Simulation summary

PtMnFe2 (Fm-3m) | DFT-r2SCAN | cell volume V (16 atoms) 213.9 Å³
Cu2YbSi2 (I4/mmm) | DFT-PBEsol | cell volume V (Z = 2) 154.2 Å³ | volume per atom 15.42 Å³
InTaO4 (Cmc21) | DFT-PBE | cell volume V (Z = 4) 322.8 Å³
Al (I41/amd) | CHGNet 0.3.0 (machine-learned potential) | cell volume V 75.57 Å³ | number of atoms in the cell 4
SnAg4Se5 (P1) | DFT-r2SCAN | cell volume V 270.8 Å³ | number of formula units Z 1 | volume per atom 27.08 Å³
L12-ordered CuPt3 | rSCAN | cell volume V (Z = 1) 57.80 Å³ | volume per atom 14.45 Å³
In3ScCd2O8 (R-3m) | DFT-r2SCAN | cell volume V (hexagonal axes, 42 atoms) 575.5 Å³
Cr3AlCd2S8 (R-3m) | DFT-PBE | cell volume V (hexagonal axes, Z = 3) 824.8 Å³
LaCeHgO2 (I4mm) | DFT-r2SCAN | cell volume V 217.8 Å³ | number of atoms in the cell 10
In3Al2Sb5 (I-4m2) | MACE-MPA-0+D3(BJ) (machine-learned potential) | cell volume V 644.4 Å³ | number of formula units Z 2
Mo3HfN4 (P2/m) | SevenNet-0 (machine-learned potential) | cell volume V (8 atoms) 83.58 Å³
Co4CO (Fdd2) | DFT-PBEsol | cell volume V 466.2 Å³ | number of formula units Z 8 | volume per atom 9.712 Å³
Sn2HgCu2Mg (P-4m2) | DFT-r2SCAN | cell volume V (6 atoms) 121.7 Å³
FeI2 (Ibam) | r²SCAN+rVV10 | cell volume V (Z = 4) 428.6 Å³
Be2Cd3S3Te2 (R3m) | PET-OMat-S (machine-learned potential) | cell volume V (hexagonal axes, Z = 3) 745.5 Å³ | volume per atom 24.85 Å³
Al5PAs3Sb (R3m) | DFT-PBEsol | cell volume V (hexagonal axes) 705.5 Å³ | number of atoms in the cell 30
L12 Rh3Nb | r²SCAN-L | cell volume V (Z = 1) 58.84 Å³
InAl3 (P63/mmc) | PET-OMAD-S (machine-learned potential) | cell volume V (8 atoms) 149.7 Å³
In3Cu2Ti3 (P-62m) | DFT-r2SCAN | cell volume V 138.0 Å³ | number of atoms in the cell 8
ordered Sn0.5Ge0.5C4 (R3m) | GFN1-xTB (tight binding) | cell volume V (hexagonal axes) 251.1 Å³ | number of atoms in the cell 30 | volume per atom 8.371 Å³
In2Au4SbBi (Cmme) | PET-MAD-S 1.6 (machine-learned potential) | cell volume V (Z = 4) 751.6 Å³ | volume per atom 23.49 Å³
tantalum nickel sulfide (Cmcm) | HSEsol | cell volume V 642.2 Å³ | number of atoms in the cell 32
Cu2P (Fm-3m) | DFT-PBEsol | cell volume V 158.4 Å³ | number of formula units Z 4 | volume per atom 13.20 Å³
RhTa (P21/m) | optB86b-vdW | cell volume V (Z = 2) 63.22 Å³